{"formula": "V3Fe", "sg": "Pm-3n", "xc": "r2SCAN with spin–orbit coupling", "orbital moments (spins along a, Fe) [μB]": 0.026}